| Crystal | Symmetry | System | Functional | Result |
|---|---|---|---|---|
| spinel Y$_2$MgS$_4$ | Fd$\bar{3}$m | n-type conduction | r²SCAN + SOC | (S²σ/τ)_max at T = 300 K subject to abs(S) ≥ 100 μV/K 2.7 ×10¹⁰ W/(m K² s); (S²σ/τ)_max at T = 600 K subject to abs(S) ≥ 100 μV/K 7.5 ×10¹⁰ W/(m K² s); (S²σ/τ)_max at T = 900 K subject to abs(S) ≥ 100 μV/K 25 ×10¹⁰ W/(m K² s) |
| Sb$_2$CrO$_2$Se$_3$ | I4/mmm | - | HISS | theoretical band gap 0.00 eV |
| V4Fe | C2/m | - | r2SCAN | interband contribution to ε$_2$ at 3 eV 25; interband contribution to ε$_2$ at 5 eV 9.1 |
| BaTa$_2$O$_6$ | P$\bar{3}$1m | temperature: 300 | HSE06 | lattice thermal conductivity along the most conductive direction at 300 K from the Boltzmann transport equation with HSE06 4.21 W/(m·K); mean phonon thermal conductivity κ$_{ph}$ at 300 K for isotopically pure material (Boltzmann transport, HSE06) 3.42 W/(m·K); relative contribution of four-phonon processes to the scattering of heat-carrying modes at 300 K, from the Boltzmann transport equation with HSE06 15.8 %; phonon MFP at 50% of cumulative κ$_L$ at 300 K from the HSE06 Boltzmann transport equation 13.6 nm; phonon thermal conductivity along a at 300 K from the BTE with HSE06 force constants 4.21 W/(m·K); lattice contribution to the thermal conductivity along b at 300 K (Boltzmann transport, HSE06 hybrid functional) 4.21 W/(m·K) |
| AgZn$_3$(CO$_3$)$_4$ | C2 | - | HSE06 | maximum absolute site-projected moment within Ag spheres 0.49 Bohr magnetons |
| CoPt$_3$O$_8$ | R$\bar{3}$m | - | r²SCAN+rVV10 | maximum phonon wavenumber 652 cm^-1; highest zone-center longitudinal optical phonon frequency 634 cm^-1; first moment of the normalized phonon density of states 431 cm^-1; first-moment Debye temperature 826 K; maximum phonon gap width Δω$_{max}$ 12 cm^-1; ZPVE 80.1 meV per atom |
| SrPdAgIn | R3m | - | r2SCAN | reflectivity (450 nm) 41 %; reflectivity (550 nm) 62 %; reflectivity (633 nm) 68 %; reflectivity (650 nm) 69 % |
| GaAl$_3$As$_4$ | P$\bar{4}$3m | calculated at 600 K | r2SCAN | cubic force at classical thermal amplitudes (% of harmonic) 22; percentage contribution of four-phonon processes to the scattering of heat-carrying phonons 20; 100 × κ$_C$/(κ$_P$ + κ$_C$) 1 |
| Ni$_3$(PO$_4$)$_2$·8H$_2$O | C2/m | calculated at 300 K | r²SCAN+U+rVV10 | cubic force at classical thermal amplitudes (% of harmonic) 16 |
| La$_6$Co$_2$Ir | P$\bar{3}$1m | - | r²SCAN+rVV10 | ρ × λ (worst axis) 19.2 ×10⁻¹⁶ Ω m²; spin polarization of the current 1 % |
| AlTaO$_4$ | F$\bar{4}$3m | - | DSH | theoretical direct gap E$_g$,dir 9.539 eV |
| Sc$_4$Zr$_5$ | R$\bar{3}$m | (11$\bar{2}$0)-oriented surface | r2SCAN | WF 3.14 eV |
| KBe$_2$GaF$_8$ | C2/m | - | r2SCAN | hull distance 17 meV per atom; cohesive energy E$_c$ 4.77 eV atom⁻¹; ρ$_{calc}$ 2.92 g/cm3 |
| YNi$_4$Au$_8$ | I4/mmm | - | r2SCAN | number of electrons in occupied 4d states per Y atom 2.0; occupied Y 4d band center relative to the Fermi level -3.60 eV; number of electrons in occupied 3d states per Ni atom 8.9; occupied Ni 3d band center relative to the Fermi level -1.25 eV; number of electrons in occupied 5d states per Au atom 9.7; occupied Au 5d band center relative to the Fermi level -4.67 eV |
| Zn$_3$Cu | I4/mmm | - | HSE06 | frequency of the lowest Γ-point optical mode (negative values denote imaginary frequencies) 131.2 cm^-1 |
| Gd2S3-type Sc2O3 | Pnma | neutral O vacancy, site 4c at 0.36 0.25 0.56, O-rich | r2SCAN | formation energy of the unrelaxed defect 6.63 eV; change in total magnetic moment 0.0 Bohr magnetons |